Calculated properties

| crystal | space group | functional | result |
|---|---|---|---|
| bixbyite In2O3 | Ia-3 | PBE+D3 | unit cell volume 1070 Å³; number of atoms in the cell 80 |
| SnSi$_5$ | P$\bar{3}$m1, no. 164 | GGA-PBEsol | unit cell volume (12 atoms) 265.3 Å³ |
| Ga$_4$CdP$_4$Se | R3m, no. 160 | GGA-PBEsol | unit cell volume (hexagonal axes, Z = 3) 642.5 Å³ |
| CuHgF5 | C2/m | SevenNet-0 (machine-learned potential) | conventional cell volume (14 atoms) 203.3 Å³ |
| BaSrHf2O6 | Pmma | r²SCAN+rVV10 | conventional cell volume 280.6 Å³; number of formula units Z 2 |
| Zn$_2$Cd$_3$Mg$_3$O$_8$ | Pmm2, no. 25 | SevenNet-l3i5 (machine-learned potential) | unit cell volume 181.4 Å³; number of atoms in the cell 16 |
| B2 AlRh | Pm$\bar{3}$m, no. 221 | TPSS | cell volume (2 atoms) 26.68 Å³; volume per atom 13.34 Å³ |
| RhTe$_2$ | Pnma, no. 62 | r²SCAN+rVV10 | conventional cell volume 285.8 Å³; number of formula units Z 4 |
| ReBaO$_3$ | Pm$\bar{3}$m, no. 221 | HSE | volume of the conventional unit cell 65.60 Å³; number of formula units Z 1 |
| ZnPt$_5$ | P4/mmm, no. 123 | r²SCAN | unit cell volume 89.54 Å³; number of formula units Z 1 |
| ZnMoB$_4$ | Immm, no. 71 | PET-OMat-S (machine-learned potential) | volume of the unit cell 106.8 Å³; number of atoms in the cell 12 |
| TiPt2S3Se3 | P3m1 | rVV10 | unit-cell volume (Z = 1) 187.9 Å³; volume per atom 20.88 Å³ |